{"formula": "orthorhombic La2TaNb3Au4", "sg": "C222", "xc": "DFT-HSE06", "calculated band gap [eV]": 0.00}
{"formula": "cubic CaCu4In", "sg": "F-43m", "case": "pressurized to 6 GPa", "xc": "AM05", "calculated band gap [eV]": 0.00}
{"formula": "trigonal W3Te2Se4", "sg": "P3m1", "xc": "DFT-HSE06", "calculated band gap [eV]": 0.65}
{"formula": "Zr6O2N", "sg": "P-31m", "case": "on the lattice of Zr6C2N", "xc": "WC", "calculated band gap [eV]": 0.00}
{"formula": "monoclinic Na3TbMo2O6", "sg": "C2/m", "xc": "DFT-HSE06", "remark": "4f levels left out", "calculated band gap [eV]": 3.54}
{"formula": "tetragonal AuCu4Zn4", "sg": "I4/mmm", "xc": "DFT-HSE06", "calculated band gap [eV]": 0.00}
{"formula": "rhombohedral Sc2SnS", "sg": "R3m", "xc": "DFT-HSE06", "calculated band gap [eV]": 0.00}
{"formula": "Hf2TiIr3", "sg": "Immm", "xc": "DFT-r2SCAN", "calculated band gap [eV]": 0.00}
{"formula": "Pb2ZrTiO6", "sg": "I4mm", "xc": "DFT-HSE06", "calculated band gap [eV]": 3.40}
{"formula": "rhombohedral CdAl4Sb4O", "sg": "R3m", "xc": "mTASK", "calculated band gap [eV]": 1.00}
{"formula": "orthorhombic CuPtSbS3", "sg": "P212121", "xc": "DFT-HSE06", "calculated band gap [eV]": 1.28}
{"formula": "monoclinic La8Sn2Ge", "sg": "C2/m", "xc": "DFT-r2SCAN", "calculated band gap [eV]": 0.00}
{"formula": "tetragonal Na4ZrMo4O16", "sg": "I41/a", "xc": "DFT-r2SCAN", "calculated band gap [eV]": 4.04}
{"formula": "monoclinic Rb2KTlI4", "sg": "P2/m", "xc": "LDA (VWN)", "calculated band gap [eV]": 3.25}
{"formula": "CaFe2O4-type BaLa2O4", "xc": "DFT-HSE06", "calculated band gap [eV]": 4.54}
{"formula": "rhombohedral Fr3Mn2I8", "sg": "R-3m", "xc": "DFT-HSE06", "calculated band gap [eV]": 0.00}